First-principles data

We ran r2SCAN on cubic Laves phase HfCo₂ and found that its interband part of Im ε(ω) at a photon energy of 3 eV is 20 and its interband part of Im ε(ω) at a photon energy of 5 eV is 6.9.

We ran r2SCAN on tetragonal Hf₄Ni₃Al₁₆ (No. 123) and found that its interband part of Im ε(ω) at a photon energy of 3 eV is 17 and its interband part of Im ε(ω) at a photon energy of 5 eV is 11.

We ran r2SCAN on orthorhombic Pd₃Pt₃Sn₂ (No. 47) and found that its interband part of Im ε(ω) at a photon energy of 3 eV is 15 and its interband part of Im ε(ω) at a photon energy of 5 eV is 6.6.

We ran r2SCAN on monoclinic Ni₇Ge₃ (No. 12) and found that its interband part of Im ε(ω) at a photon energy of 0.5 eV is 49, its interband part of Im ε(ω) at a photon energy of 0.75 eV is 50, its interband part of Im ε(ω) at a photon energy of 1 eV is 51, its interband part of Im ε(ω) at a photon energy of 1.25 eV is 40, its interband part of Im ε(ω) at a photon energy of 1.5 eV is 31 and its interband part of Im ε(ω) at a photon energy of 2 eV is 19.

We ran r2SCAN on tetragonal CaY₃S₄ (No. 139) and found that its interband part of Im ε(ω) at a photon energy of 3 eV is 0.74 and its interband part of Im ε(ω) at a photon energy of 5 eV is 3.5.

We ran r2SCAN on orthorhombic Sc₂AsSe (No. 59) and found that its interband part of Im ε(ω) at a photon energy of 3 eV is 8.5 and its interband part of Im ε(ω) at a photon energy of 5 eV is 9.4.

When hexagonal Ti₂Mn₃Si (No. 194) is calculated with r2SCAN, the interband part of Im ε(ω) at a photon energy of 3 eV is 19 and the interband part of Im ε(ω) at a photon energy of 5 eV is 8.8.

We ran r2SCAN on cubic CoNi₇ (No. 225) and found that its interband part of Im ε(ω) at a photon energy of 0.75 eV is 35, its interband part of Im ε(ω) at a photon energy of 1 eV is 27, its interband part of Im ε(ω) at a photon energy of 1.25 eV is 29, its interband part of Im ε(ω) at a photon energy of 1.5 eV is 32 and its interband part of Im ε(ω) at a photon energy of 2 eV is 23.

When tetragonal ScNb₂Ge₂ (No. 127) is calculated with r2SCAN, the interband part of Im ε(ω) at a photon energy of 3 eV is 17 and the interband part of Im ε(ω) at a photon energy of 5 eV is 11.

When Mg2AgGe2 (P4/mbm) is calculated with r2SCAN, the interband part of Im ε(ω) at a photon energy of 0.5 eV is 11, the interband part of Im ε(ω) at a photon energy of 0.75 eV is 9.3, the interband part of Im ε(ω) at a photon energy of 1 eV is 17, the interband part of Im ε(ω) at a photon energy of 1.25 eV is 23, the interband part of Im ε(ω) at a photon energy of 1.5 eV is 20 and the interband part of Im ε(ω) at a photon energy of 2 eV is 26.

When orthorhombic LaPd₄Sb (No. 65) is calculated with r2SCAN, the interband part of Im ε(ω) at a photon energy of 0.5 eV is 47, the interband part of Im ε(ω) at a photon energy of 0.75 eV is 44, the interband part of Im ε(ω) at a photon energy of 1 eV is 31, the interband part of Im ε(ω) at a photon energy of 1.25 eV is 29, the interband part of Im ε(ω) at a photon energy of 1.5 eV is 23 and the interband part of Im ε(ω) at a photon energy of 2 eV is 14.

When tetragonal Pd₂InBi (No. 123) is calculated with r2SCAN, the interband part of Im ε(ω) at a photon energy of 3 eV is 11 and the interband part of Im ε(ω) at a photon energy of 5 eV is 8.3.

We ran r2SCAN on hexagonal TiCoGe (No. 189) and found that its interband part of Im ε(ω) at a photon energy of 3 eV is 25 and its interband part of Im ε(ω) at a photon energy of 5 eV is 9.9.

When orthorhombic CuSeF (No. 31) is calculated with r2SCAN, the interband part of Im ε(ω) at a photon energy of 3 eV is 6.9 and the interband part of Im ε(ω) at a photon energy of 5 eV is 1.4.

We ran r2SCAN on tetragonal Ca₂ScRh₇P₃ (No. 119) and found that its interband part of Im ε(ω) at a photon energy of 3 eV is 11 and its interband part of Im ε(ω) at a photon energy of 5 eV is 6.2.

When tetragonal ScMn₂Al₄ (No. 139) is calculated with r2SCAN, the interband part of Im ε(ω) at a photon energy of 3 eV is 14 and the interband part of Im ε(ω) at a photon energy of 5 eV is 12.

When hexagonal PrAuGe (No. 186) is calculated with r2SCAN, the interband part of Im ε(ω) at a photon energy of 0.5 eV is 12, the interband part of Im ε(ω) at a photon energy of 0.75 eV is 6.9, the interband part of Im ε(ω) at a photon energy of 1 eV is 15, the interband part of Im ε(ω) at a photon energy of 1.25 eV is 57, the interband part of Im ε(ω) at a photon energy of 1.5 eV is 33 and the interband part of Im ε(ω) at a photon energy of 2 eV is 18.

We ran r2SCAN on IrNb3Te6 (P6322) and found that its interband part of Im ε(ω) at a photon energy of 0.5 eV is 26, its interband part of Im ε(ω) at a photon energy of 0.75 eV is 18, its interband part of Im ε(ω) at a photon energy of 1 eV is 19, its interband part of Im ε(ω) at a photon energy of 1.25 eV is 16, its interband part of Im ε(ω) at a photon energy of 1.5 eV is 20 and its interband part of Im ε(ω) at a photon energy of 2 eV is 11.

When monoclinic Mg₄PdSn (No. 15) is calculated with r2SCAN, the interband part of Im ε(ω) at a photon energy of 3 eV is 11 and the interband part of Im ε(ω) at a photon energy of 5 eV is 2.8.

We ran r2SCAN on rhombohedral YScPTe (No. 160) and found that its interband part of Im ε(ω) at a photon energy of 3 eV is 8.7 and its interband part of Im ε(ω) at a photon energy of 5 eV is 7.3.

We ran r2SCAN on tetragonal Sc₂RuIn (No. 123) and found that its interband part of Im ε(ω) at a photon energy of 0.5 eV is 22, its interband part of Im ε(ω) at a photon energy of 0.75 eV is 24, its interband part of Im ε(ω) at a photon energy of 1 eV is 20, its interband part of Im ε(ω) at a photon energy of 1.25 eV is 21, its interband part of Im ε(ω) at a photon energy of 1.5 eV is 24 and its interband part of Im ε(ω) at a photon energy of 2 eV is 21.

When monoclinic Zr₂PdGe₂ (No. 12) is calculated with r2SCAN, the interband part of Im ε(ω) at a photon energy of 3 eV is 14 and the interband part of Im ε(ω) at a photon energy of 5 eV is 11.

We ran r2SCAN on rhombohedral YHf₄S₈ (No. 166) and found that its interband part of Im ε(ω) at a photon energy of 0.5 eV is 9.4, its interband part of Im ε(ω) at a photon energy of 0.75 eV is 7.7, its interband part of Im ε(ω) at a photon energy of 1 eV is 2.6, its interband part of Im ε(ω) at a photon energy of 1.25 eV is 0.85, its interband part of Im ε(ω) at a photon energy of 1.5 eV is 0.59 and its interband part of Im ε(ω) at a photon energy of 2 eV is 1.2.

We ran r2SCAN on tetragonal ScNiAlN (No. 129) and found that its interband part of Im ε(ω) at a photon energy of 3 eV is 7.9 and its interband part of Im ε(ω) at a photon energy of 5 eV is 7.1.

When rhombohedral BaGaF₆ (No. 166) is calculated with r2SCAN, the interband part of Im ε(ω) at a photon energy of 0.5 eV is 6.0, the interband part of Im ε(ω) at a photon energy of 0.75 eV is 3.3, the interband part of Im ε(ω) at a photon energy of 1 eV is 2.2, the interband part of Im ε(ω) at a photon energy of 1.25 eV is 0.81, the interband part of Im ε(ω) at a photon energy of 1.5 eV is 0.24 and the interband part of Im ε(ω) at a photon energy of 2 eV is 0.03.

When Pd3S8 (R-3) is calculated with r2SCAN, the interband part of Im ε(ω) at a photon energy of 3 eV is 5.3 and the interband part of Im ε(ω) at a photon energy of 5 eV is 2.7.

We ran r2SCAN on tetragonal Dy₂InGe₂ (No. 127) and found that its interband part of Im ε(ω) at a photon energy of 0.5 eV is 31, its interband part of Im ε(ω) at a photon energy of 0.75 eV is 26, its interband part of Im ε(ω) at a photon energy of 1 eV is 28, its interband part of Im ε(ω) at a photon energy of 1.25 eV is 29, its interband part of Im ε(ω) at a photon energy of 1.5 eV is 25 and its interband part of Im ε(ω) at a photon energy of 2 eV is 26.

When hexagonal Pd₂SbTe₂ (No. 194) is calculated with r2SCAN+rVV10, the interband part of Im ε(ω) at a photon energy of 3 eV is 9.6 and the interband part of Im ε(ω) at a photon energy of 5 eV is 4.5.

We ran r2SCAN on orthorhombic MgAg₅ (No. 65) and found that its interband part of Im ε(ω) at a photon energy of 0.5 eV is 56, its interband part of Im ε(ω) at a photon energy of 0.75 eV is 15, its interband part of Im ε(ω) at a photon energy of 1 eV is 6.5, its interband part of Im ε(ω) at a photon energy of 1.25 eV is 3.9, its interband part of Im ε(ω) at a photon energy of 1.5 eV is 2.4 and its interband part of Im ε(ω) at a photon energy of 2 eV is 1.1.

We ran r2SCAN+rVV10 on rhombohedral Au₂BiSb₂ (No. 166) and found that its interband part of Im ε(ω) at a photon energy of 0.5 eV is 81, its interband part of Im ε(ω) at a photon energy of 0.75 eV is 49, its interband part of Im ε(ω) at a photon energy of 1 eV is 30, its interband part of Im ε(ω) at a photon energy of 1.25 eV is 26, its interband part of Im ε(ω) at a photon energy of 1.5 eV is 24 and its interband part of Im ε(ω) at a photon energy of 2 eV is 21.

We ran r2SCAN on tetragonal ScRu₂Sn (No. 123) and found that its interband part of Im ε(ω) at a photon energy of 0.5 eV is 22, its interband part of Im ε(ω) at a photon energy of 0.75 eV is 9.6, its interband part of Im ε(ω) at a photon energy of 1 eV is 6.9, its interband part of Im ε(ω) at a photon energy of 1.25 eV is 8.3, its interband part of Im ε(ω) at a photon energy of 1.5 eV is 12 and its interband part of Im ε(ω) at a photon energy of 2 eV is 18.

We ran r2SCAN+rVV10 on tetragonal Ba₂Au₄SnBi₃ (No. 115) and found that its interband part of Im ε(ω) at a photon energy of 3 eV is 13 and its interband part of Im ε(ω) at a photon energy of 5 eV is 7.0.